First-principles data

Within r²SCAN+rVV10, C14H14ClNO4 in #2 is found to have an electron effective mass me* at 2° from c of 1.4 m_e and an effective mass of conduction electrons along a direction inclined 2° to the reciprocal lattice vector a* of 33 m_e.
Cu2PdZn4 in #139 was studied in DFT (r2SCAN), where its Pd 4d partial density of states at the Fermi level per eV per Pd atom equals 0.18, its Cu 3d partial density of states at the Fermi level per eV per Cu atom equals 0.069 and its Zn 3d partial density of states at the Fermi level per eV per Zn atom equals 0.006.
Within hybrid DFT (HSE06), AlFeO5Ti in #36 is found to have a theoretical band gap of 3.69 eV.
Ca4CdSrTe6 in #12 was studied in hybrid DFT (HSE06), where its theoretical band gap equals 2.19 eV.